First-principles data

When Ca3ScAg4 [P4/mmm] is calculated with r2SCAN meta-GGA, the stiffness matrix element C11 is 69.8 GPa, the stiffness matrix element C12 is 40.2 GPa, the stiffness matrix element C13 is 35.9 GPa, the stiffness matrix element C33 is 69.3 GPa, the stiffness matrix element C44 is 19.2 GPa and the stiffness matrix element C66 is 26.8 GPa.
When K2Cu2GeS4 [P2/c] is calculated with r2SCAN meta-GGA, the avg. on-site spring constant k of K is 27 N/m, the avg. on-site spring constant k of Cu is 47 N/m, the avg. on-site spring constant k of Ge is 243 N/m and the avg. on-site spring constant k of S is 120 N/m.